Computed values

ScGaO3 (R3c); SevenNet-0 (machine-learned potential); unit-cell volume (hexagonal axes, 30 atoms): 329.5 Å³; volume per atom: 10.98 Å³
copper(I) hexafluorophosphate (Fm-3m); vdW-DF3-opt1; unit-cell volume: 445.8 Å³; number of atoms in the cell: 32
InAlPBi (Pmm2); PBE; unit cell volume: 117.4 Å³; number of atoms in the cell: 4
VPd5 (Cmmm); BEEF-vdW (remark: doubtful); unit cell volume (Z = 2): 183.3 Å³